Calculated properties

Calculations on ruthenium nickel germanide (RuNiGe2) (P2_1) with DFT-PBEsol yield a unit cell volume of 105.8 Å³, a number of formula units Z of 2 and a volume per atom of 13.22 Å³.

With DFT-PBEsol, we obtain for Ge5N8Si (Pm) a unit cell volume of 170.9 Å³, a number of formula units Z of 1 and a volume per atom of 12.20 Å³.

Calculations on yttrium iron nickel germanide (Y2FeNiGe4) (Amm2) with DFT-r2SCAN yield a unit cell volume (16 atoms) of 283.3 Å³.

With DFT-r2SCAN, we obtain for indium telluride (In7Te10) (R32) a unit cell volume (hexagonal axes) of 3878 Å³ and a number of atoms in the cell of 102.

With DFT-PBEsol, we obtain for InLi2SScSe4Zn (Cm) a unit cell volume (Z = 2) of 485.1 Å³.

With DFT-PBEsol, we obtain for S2SbSnY4 (P2/m) a unit cell volume of 195.3 Å³ and a number of formula units Z of 1.

Calculations on YSbS3 (Pnma) with rev-vdW-DF2 yield a unit cell volume (Z = 4) of 454.2 Å³.

With SevenNet-l3i5 (machine-learned potential), we obtain for ordered HgGa0.5Al0.5O2 (P-3m1) a unit cell volume (8 atoms) of 104.7 Å³.

With DFT-r2SCAN, we obtain for hafnium iridium tin antimonide (HfIr2Sn2Sb) (R3m) a unit cell volume (hexagonal axes, 18 atoms) of 383.6 Å³.

Calculations on RbZn4As3 (P4/mmm) with DFT-r2SCAN yield a unit cell volume of 179.8 Å³ and a number of formula units Z of 1.

With DFT (LDA), we obtain for orthorhombic B2Os a unit cell volume (Z = 2) of 53.40 Å³.

With r2SCAN+rVV10, we obtain for InBrCl2 (P42/mnm) a unit cell volume of 421.3 Å³ and a number of atoms in the cell of 16.